Computed values

formula, symmetry, method, maximum ρλ over the transport axes [×10⁻¹⁶ Ω m²]
Sc4Rh2Cu3, C2/m, r2SCAN, 20.3
ScZr5Ir6, C2/m, r2SCAN, 15.7